When Zn2CoTeO6 (C2/c) is calculated with r²SCAN+U, the tellurium 5p occupation number per atom is 1.2, the occupied Te 5p band center relative to the valence band maximum is -6.37 eV, the oxygen 2p occupation number per atom is 5.2 and the occupied O 2p band center relative to the valence band maximum is -3.52 eV.